| crystal | symmetry | functional | unit cell volume [Å³] | number of atoms in the cell | volume per atom [Å³] |
|---|---|---|---|---|---|
| tetragonal Ag₆CdGe (silver cadmium germanide) | P4/mmm, no. 123 | DFT-LDA | 131.7 | 8 | 16.46 |